Computed values

DFT-r2SCAN run on CaPd5Si (space group P4/mmm) finished: formation energy per atom = -0.64 eV/atom
r²SCAN+SOC run on Ag2PbSnCl6 (space group R3) (remark: doubtful) finished: hole effective mass (harmonic mean over directions) = 1.736 m₀
r²SCAN+rVV10 with HSE06 band edges run on CaGa2Se4 (space group I422), Ni_Ga, in the growth that favours it most finished: defect formation energy ΔHD,q (q = +2, EF = EV) = 1.43 eV, defect formation energy ΔHD,q (q = +1, EF = EV) = 1.09 eV, defect formation energy ΔHD,q (q = 0, EF = EV) = 1.25 eV, defect formation energy ΔHD,q (q = -1, EF = EV) = 2.19 eV, defect formation energy ΔHD,q (q = -2, EF = EV) = 4.51 eV, defect formation energy ΔHD,q (q = -3, EF = EV) = 7.88 eV
optB86b-vdW run on SrMg7Al5 (space group Cm), Mg_Al^0 (12-fold site), 26-atom cell finished: electronic density of states near the Fermi level (within about 0.4 eV) = 0.392 states/eV per atom